Calculated properties

| Crystal | Space group | Functional | Result |
|---|---|---|---|
| Ru6 Ta1 V5 | Cmmm, no. 65 | DFT-r2SCAN | volume of the conventional unit cell (Z = 2) 333.6 Å³ |
| As1 Ca1 Cu1 | P6<sub>3</sub>/mmc, no. 194 | r²SCAN+rVV10 | volume of the conventional unit cell 117.3 Å³; number of formula units Z 2 |
| c-Na<sub>3</sub>SbS<sub>4</sub> | - | DFT-PBEsol | volume of the conventional unit cell (16 atoms) 359.9 Å³ |
| La2MnTiO6 | P21/c | DFT-r2SCAN | volume of the conventional unit cell 253.8 Å³; number of formula units Z 2; volume per atom 12.69 Å³ |
| As1 N2 P1 Sr4 Zn2 | Pm, no. 6 | DFT-r2SCAN | volume of the conventional unit cell (Z = 1) 222.3 Å³ |
| Mn2 S3 Se1 Sn1 | Amm2, no. 38 | r²SCAN+rVV10 | volume of the conventional unit cell (Z = 2) 284.9 Å³; volume per atom 20.35 Å³ |
| Ga1 Mg3 N1 | Pm-3m, no. 221 | SevenNet-0 (machine-learned potential) | volume of the conventional unit cell (5 atoms) 82.05 Å³; volume per atom 16.41 Å³ |
| Cd2 Mg1 O6 Zn3 | P3m1, no. 156 | DFT (LDA) | volume of the conventional unit cell (Z = 1) 150.6 Å³ |
| Al1 Co1 Ir1 W1 | P4mm, no. 99 | DFT-PBE | volume of the conventional unit cell (Z = 1) 53.66 Å³ |
| CsRbTe2O2F10 | P1 | DFT-r2SCAN | volume of the conventional unit cell 278.7 Å³; number of formula units Z 1 |
| TiMo3Mn2B4 | Amm2 | DFT-r2SCAN | volume of the conventional unit cell (Z = 2) 213.0 Å³ |
| Nb1 Ni1 Te5 | Cmcm, no. 63 | r²SCAN+rVV10 | volume of the conventional unit cell (Z = 4) 745.4 Å³; volume per atom 26.62 Å³ |